Computed values

Task: estimate the DFT (r2SCAN) result for orthorhombic indium monosulfide.
Answer: unit cell volume 196.8 Å³ and number of atoms in the cell 8

Task: estimate the DFT (r2SCAN) result for WMo2AlN4 in P3m1.
Answer: unit cell volume (Z = 1) 91.22 Å³ and volume per atom 11.40 Å³

Q: What does DFT (r2SCAN) give for omega-titanium?
A: The unit cell volume (3 atoms) is 51.10 Å³.

Q: What does r²SCAN+U give for Ni3HfO5 in Pmn21?
A: The unit cell volume (18 atoms) is 218.3 Å³ and the volume per atom is 12.13 Å³.